DFT results

We ran r2SCAN+rVV10 on Ti–Ge–O glass (21.3 at.% Ti, 12 at.% Ge and 66.7 at.% O) (remark: a learned potential made the glass) and found that its density is 3.945 g/cm³, its Young's modulus is 89.740 GPa, its mean coordination of the cations is 4.895, its mean bond length is 1.864 Å and its formation energy is -2.712 eV/atom.
We ran DFT (r2SCAN) on Fe₂Zn₃ [I4/mmm] and found that its density is 7.96 g/cm³, its energy above competing phases is 16 meV/atom, its cohesive energy is 2.76 eV/atom and its states at Fermi level is 0.39 per eV per atom.
We ran r2SCAN+rVV10 on GaAl₂MoTe₆ [P1] and found that its density is 5.45 g/cm³, its energy above competing phases is 38 meV/atom and its cohesive energy is 3.55 eV/atom.
We ran r2SCAN+rVV10 on SiTeSe glass (atomic ratio Si:Te:Se = 39:11:50) (remark: a learned potential made the glass) and found that its density is 3.43 g/cm³.